Computed values

formula	symmetry	functional	result
Ta5Ge3	I4/mcm	r2SCAN meta-GGA	vibrational entropy S_vib at T = 50 K 24.0 J/(mol K); vibrational entropy S_vib at T = 100 K 87.2 J/(mol K); vibrational entropy S_vib at T = 200 K 193.6 J/(mol K); vibrational entropy S_vib at T = 298 K 266.4 J/(mol K); vibrational entropy S_vib at T = 600 K 400.8 J/(mol K); vibrational entropy S_vib at T = 1000 K 502.4 J/(mol K)
AgPt₂Pd	R3̄m	r2SCAN meta-GGA	convex hull distance ΔE_hull 15 meV per atom; cohesive energy 4.63 eV per atom; DOS(EF) 0.92 per eV per atom; unrenormalised electronic heat capacity coefficient 8.64 mJ/(mol K²); theoretical density 16.12 g/cm³; ΔHf (incl. SOC) -0.041 eV per atom